DFT results

crystal	symmetry	system	method	result
Ga4CuPdSr2	Amm2	(0 1 0) face, terminated by Ga4CuPdSr2 over Ga4CuPdSr2	DFT (r2SCAN)	outer atoms move out from slab middle (Cu) -0.07 Å; outer atoms move out from slab middle (Ga) 0.03 Å; outer atoms move out from slab middle (Pd) -0.04 Å; outer atoms move out from slab middle (Sr) -0.09 Å
CsPbPSe4	Pnma	(100) surface, ending in Cs over Se	r2SCAN+rVV10	outer atoms move out from slab middle (Cs) -0.16 Å
Rh2LaGe2	I4/mmm	(1 0 1) face, terminated by a half layer of La over Rh	DFT (r2SCAN)	outer atoms move out from slab middle (La) -0.22 Å
iron pernitride	Pnnm	(0 1 0) face, terminated by N over Fe	DFT (r2SCAN)	outer atoms move out from slab middle (N) -0.57 Å
BeO	P63/m	(10-10) surface, ending in BeO over Be	DFT (r2SCAN)	outer atoms move out from slab middle (O) -0.13 Å; outer atoms move out from slab middle (Be) -0.30 Å
HfMgN2	I4_1/amd	(0 0 1) face, terminated by N over MgHf	DFT (r2SCAN)	outer atoms move out from slab middle (N) 0.02 Å
CaF2	Fm-3m	(110) surface, ending in CaF2 over CaF2	DFT (r2SCAN)	outer atoms move out from slab middle (Ca) -0.16 Å; outer atoms move out from slab middle (F) 0.01 Å
cubic antiperovskite Ca3GeO	Pm-3m	(210) surface, ending in half a plane of CaGe over Ca2O	DFT (r2SCAN)	outer atoms move out from slab middle (Ge) -0.39 Å; outer atoms move out from slab middle (Ca) -0.40 Å
Sn2BaS4	Pnma	(1 0 0) face, terminated by Ba over 2 S	r2SCAN+rVV10	outer atoms move out from slab middle (Ba) -1.23 Å
dicesium cerium hexachloride	P-3m1	(0001) face, terminated by Cs over 3 Cl	r2SCAN+rVV10	outer atoms move out from slab middle (Cs) -0.15 Å
Sn3Sr5	I4/mcm	(1 1 2) face, terminated by a half layer of Sr over Sr	DFT (r2SCAN)	outer atoms move out from slab middle (Sr) -0.33 Å
AgZn2GaS4	I-42m	(001) surface, ending in half a plane of Zn over 2 S	DFT (r2SCAN)	outer atoms move out from slab middle (Zn) -1.14 Å
Bi2Th	P4/nmm	(1 0 1) face, terminated by Bi over Bi and Th	r2SCAN+rVV10	outer atoms move out from slab middle (Bi) -0.11 Å
In2PdEu	Cmcm	(0 1 0) face, terminated by Eu over 2 In	DFT (r2SCAN)	outer atoms move out from slab middle (Eu) -0.07 Å
PbSe2	C2/m	(111) surface, ending in Se over Se and Pb	r2SCAN+rVV10	outer atoms move out from slab middle (Se) -0.05 Å
C49 hafnium disilicide	Cmcm	(0 0 1) face, terminated by HfSi2 over HfSi2	DFT (r2SCAN)	outer atoms move out from slab middle (Hf) -0.10 Å
Ba2BiTaO6	C2/m	(001) surface, ending in half a plane of Bi over O	DFT (r2SCAN)	outer atoms move out from slab middle (Bi) -0.19 Å
Mg5CdS6	C2/m	(131) surface, ending in Mg5CdS6 over Mg5CdS6	DFT (r2SCAN)	outer atoms move out from slab middle (S) 0.07 Å; outer atoms move out from slab middle (Mg) -0.13 Å; outer atoms move out from slab middle (Cd) -0.04 Å
hcp Dy	P63/mmc	(10-10) surface, ending in Dy over Dy	DFT (r2SCAN)	outer atoms move out from slab middle (Dy) -0.08 Å
La5RuTe2	Pbam	(010) surface, ending in La over Te	r2SCAN+rVV10	outer atoms move out from slab middle (La) -0.09 Å
Ba3Si2As4	C2/c	(0 1 0) face, terminated by Ba over Ba and 2 As	r2SCAN+rVV10	outer atoms move out from slab middle (Ba) -0.15 Å
Ca3IrO6	P21/c	(010) surface, ending in O over O	DFT (r2SCAN)	outer atoms move out from slab middle (O) -0.17 Å
strontium magnesium tetrafluoride	Cmc2_1	(1 1 0) face, terminated by F over Sr	DFT (r2SCAN)	outer atoms move out from slab middle (F) -0.06 Å
Zr2Sb	I4/mmm	(0 0 1) face, terminated by Zr over Sb	DFT (r2SCAN)	outer atoms move out from slab middle (Zr) -0.40 Å